Calculated properties

Crystal & Space group & Case & Theory & Remark & Result \\
\hline
KBeInCl4 & P21/m & - & r2SCAN+rVV10 & - & bulk modulus 18 GPa \\
Bi1 O6 Pb2 V1 & Pnma & - & r2SCAN & - & mean Bader basin volume (Pb) 24.9 Å³; mean Bader basin volume (Bi) 20.9 Å³; mean Bader basin volume (V) 7.6 Å³; mean Bader basin volume (O) 15.9 Å³ \\
(110) Co1 Nb1 O4 surface & C2/m & atoms: as cut & band alignment in G0W0 (on r2SCAN's bands) & - & surface ionisation energy by G0W0 6.40 eV; surface electron affinity by G0W0 4.58 eV \\
C$_{8}$H$_{15}$ClN$_{4}$O$_{3}$ & P$\bar{1}$ & - & r2SCAN+rVV10 & - & volume 8.9 Å³ per atom \\
(0001) Mg2 O8 V3 surface & P6$_{3}$mc & - & r2SCAN & may be polar & surface energy 1.17 J/m² \\
ordered Rb$_{1.5}$Li$_{0.5}$PuO$_{3}$ & C2/m & - & HSE06 & - & theoretical least direct gap 2.80 eV \\
Sr$_{2}$CmO$_{4}$ & Pbam & - & r2SCAN & - & volume 16.1 Å³ per atom \\
KCe2CuS4 & Cmcm & - & r2SCAN & - & net moment 0.00 μB per atom \\